With r2SCAN+rVV10, we obtain for C16H14N2O2 [P-1] a unit cell volume (Z = 2) of 608.6 Å³ and a volume per atom of 8.950 Å³.
Calculations on Ba4As2Te [I-42d] with r2SCAN meta-GGA yield a volume of the unit cell (Z = 4) of 1049 Å³.
With PET-OMat-S (machine-learned potential), we obtain for V3Co [P63/mmc] a unit-cell volume of 102.0 Å³ and a number of atoms in the cell of 8.
Calculations on CsAgPo [P4/nmm] with rSCAN yield a cell volume V (6 atoms) of 232.6 Å³.